First-principles data

GeSi5C2 (space group R3m)
functional: GGA-PBE
conventional cell volume (hexagonal axes): 363.5 Å³
number of formula units Z: 3

SrTa$_{2}$O$_{6}$ (space group Pnma, No. 62)
functional: optB86b-vdW
conventional cell volume (Z = 4): 475.6 Å³

Ba$_{2}$SrTi$_{3}$O$_{9}$ (space group Cm, No. 8)
functional: rigid-ion Morse (force field)
remark: doubtful
conventional cell volume (30 atoms): 377.2 Å³

ZnHg$_{2}$O$_{3}$ (space group Cc, No. 9)
functional: GGA-PBEsol
conventional cell volume: 359.9 Å³
number of atoms in the cell: 24

Cu$_{2}$CdGeSe$_{2}$Te$_{2}$ (space group P1, No. 1)
functional: r²SCAN
conventional cell volume (8 atoms): 206.4 Å³
volume per atom: 25.80 Å³

KPdF6 (space group R-3m)
functional: GGA-PBEsol
conventional cell volume (hexagonal axes, 24 atoms): 350.5 Å³
volume per atom: 14.60 Å³

wurtzite LiCl
functional: r²SCAN
conventional cell volume (4 atoms): 81.76 Å³

TiP$_{4}$ (space group C2/c, No. 15)
functional: r²SCAN
conventional cell volume (Z = 4): 346.6 Å³
volume per atom: 17.33 Å³